Computed values

formula; space group; functional; plasma frequency ωp [eV]; root mean square (RMS) electron velocity on the Fermi surface [×10⁵ m/s]; ρλ [×10⁻¹⁶ Ω m²]; lowest plasma frequency ωp [eV]; maximum Drude plasma frequency [eV]; ρ0λ along the best axis [×10⁻¹⁶ Ω m²]
Rh9 Si2 Sn3 Y3; P-62m, hexagonal; DFT-r2SCAN; 2.38; 4.43; 42.3; 1.34; 3.66; 18.9